Computed values

compound & symmetry & method & result \\
\hline
Al$_4$PAsSb$_2$ & #160 & r2SCAN & unit-cell volume (hexagonal axes, 24 atoms) 610.1 Å³ \\
NaK$_5$O$_2$Se & #123 & r2SCAN+rVV10 & unit-cell volume (9 atoms) 260.9 Å³ \\
Hg$_4$Se$_3$Te & #8 & PBEsol & unit-cell volume 483.4 Å³; number of formula units Z 2; volume per atom 30.21 Å³ \\
TaScO$_4$ & #65 & r2SCAN & unit-cell volume (Z = 2) 142.4 Å³ \\
Ti$_5$Hf & #189 & r2SCAN & unit-cell volume 109.0 Å³; number of atoms in the cell 6 \\
PdNi$_4$La$_2$P$_3$ & #115 & r2SCAN & unit-cell volume 157.6 Å³; number of atoms in the cell 10 \\
ZnAg$_4$Sr & #187 & r2SCAN & unit-cell volume (6 atoms) 126.5 Å³ \\
PbCs$_2$I$_4$ & #12 & r2SCAN+rVV10 & unit-cell volume 655.9 Å³; number of atoms in the cell 14; volume per atom 46.85 Å³ \\